{"formula": "amorphous C60H40 at 2.618 g/cm³", "xc": "r2SCAN+rVV10", "remark": "a learned potential made the glass", "elastic modulus [GPa]": 470.579, "mean coordination number": 3.813, "avg. bond length [Å]": 1.499, "formation energy E_f [eV atom⁻¹]": 0.299, "pressure [GPa]": 35.667}
{"formula": "amorphous B52C38Si10 at 2.845 g/cm³", "xc": "r2SCAN+rVV10", "remark": "a learned potential made the glass", "elastic modulus [GPa]": 387.280, "avg. bond length [Å]": 1.713, "formation energy E_f [eV atom⁻¹]": 0.306, "pressure [GPa]": 12.421}
{"formula": "niobium dioxide (NbO2)", "sg": "I4_1/amd", "xc": "r²SCAN", "Young's modulus E [GPa]": 258}
{"formula": "melt-quenched amorphous Si0.797N0.203:H (31 at.% H, ρ = 1.885 g/cm³)", "xc": "r2SCAN+rVV10", "remark": "a learned potential made the glass", "elastic modulus [GPa]": 62.924, "mean coordination number": 3.760, "avg. bond length [Å]": 2.168, "formation energy E_f [eV atom⁻¹]": -0.098, "pressure [GPa]": -1.017}